First-principles data

Formula, Space group, Theory, Remark, Total magnetic moment per atom [μ_B/atom]
BaPdPtIn2, I4mm, LDA, -, 0.00
trigonal Sn3AgSbTe5, P3m1, r²SCAN+rVV10, -, 0.00
orthorhombic AlTmO3, Pnma, r2SCAN, 4f moments left out, 0.00
Cs3Li3As2, R-3m, r²SCAN+rVV10, -, 0.00
monoclinic MoMnSr2O6, -, r2SCAN, -, 0.00
SnVS2, P63/mmc, r2SCAN, -, 0.00
trigonal K3SeS2, P31m, r²SCAN+rVV10, -, 0.00
trigonal Hf3B4Bi3, P-3m1, r²SCAN+rVV10, -, 0.00